Calculated properties

1. Au10In3 in which lead replaces 3 of 6 indium atoms: DFT (r2SCAN) (remark: it fails the test of stability) volume change on forming from the elements -1.53 %, heat of formation -0.0661 eV/atom, energy above competing phases 0.021 eV/atom
2. PdCu2 in I4/mmm: DFT (r2SCAN) energy above hull 14 meV/atom, cohesive energy 4.06 eV/atom, states at Fermi level 0.26 per eV per atom, unenhanced Sommerfeld coefficient 1.83 mJ/(mol K²), density 10.24 g/cm³
3. HfTaB4 in P6/mmm: DFT (r2SCAN) lowest optical phonon at the zone centre (negative if imaginary) 143.0 cm⁻¹, mean linear thermal expansion coefficient at 300 K 5.338 10⁻⁶/K, mean Grüneisen parameter at 300 K 1.609, heat capacity at constant pressure at 300 K 98.70 J/(mol K), entropy at 298.15 K 88.08 J/(mol K)
4. Ba2Zn4Ga3Al in P-4m2: DFT (r2SCAN) energy above hull 39 meV/atom, cohesive energy 2.56 eV/atom, states at Fermi level 0.42 per eV per atom, unenhanced Sommerfeld coefficient 9.9 mJ/(mol K²), density 5.83 g/cm³
5. Co3FeO8 in Cc: r2SCAN+U isochoric heat capacity (50 K) 14 J/(mol K), isochoric heat capacity (100 K) 56 J/(mol K), isochoric heat capacity (200 K) 150 J/(mol K), isochoric heat capacity (298 K) 210 J/(mol K), isochoric heat capacity (600 K) 271 J/(mol K), isochoric heat capacity (1000 K) 289 J/(mol K)
6. a-Si0.8Y0.14Mg0.06OxNy (N/(N+O) = 0.5): r2SCAN+rVV10 (remark: a learned potential made the glass) vibrational entropy at 300 K 1.58 k_B per atom, zero-point energy 101 meV/atom
7. SrPt2Al9 in I41/amd: DFT (r2SCAN) energy above hull 59 meV/atom, cohesive energy 4.34 eV/atom, states at Fermi level 0.32 per eV per atom, unenhanced Sommerfeld coefficient 8.9 mJ/(mol K²), density 5.78 g/cm³, formation energy with spin-orbit coupling -0.544 eV/atom
8. TaW4Ir5 in P4/mmm: DFT (r2SCAN) energy above hull 60 meV/atom, cohesive energy 7.91 eV/atom, states at Fermi level 0.46 per eV per atom, unenhanced Sommerfeld coefficient 11.0 mJ/(mol K²), density 20.69 g/cm³, formation energy with spin-orbit coupling -0.355 eV/atom
9. Ta6VFe5 in Cmmm: DFT (r2SCAN) energy above hull 74 meV/atom, cohesive energy 6.34 eV/atom, states at Fermi level 0.76 per eV per atom, unenhanced Sommerfeld coefficient 21.6 mJ/(mol K²), density 13.45 g/cm³, formation energy with spin-orbit coupling -0.044 eV/atom
10. BaSr4Ir in C2/c: DFT (r2SCAN) energy above hull 54 meV/atom, cohesive energy 2.85 eV/atom, states at Fermi level 0.58 per eV per atom, unenhanced Sommerfeld coefficient 8.22 mJ/(mol K²), density 3.76 g/cm³, formation energy with spin-orbit coupling -0.099 eV/atom
11. KScHBP2O9 in P-1: DFT (r2SCAN) vibrational entropy (50 K) 15 J/(mol K), vibrational entropy (100 K) 57 J/(mol K), vibrational entropy (200 K) 147 J/(mol K), vibrational entropy (298 K) 225 J/(mol K), vibrational entropy (600 K) 414 J/(mol K), vibrational entropy (1000 K) 582 J/(mol K)
12. L12 VRh3: DFT (r2SCAN) energy above hull 9 meV/atom, cohesive energy 5.66 eV/atom, states at Fermi level 0.52 per eV per atom, unenhanced Sommerfeld coefficient 4.96 mJ/(mol K²), density 11.11 g/cm³